rocksalt CsF
functional: r2SCAN
unit cell volume: 219.1 Å³
number of atoms in the cell: 8
volume per atom: 27.39 Å³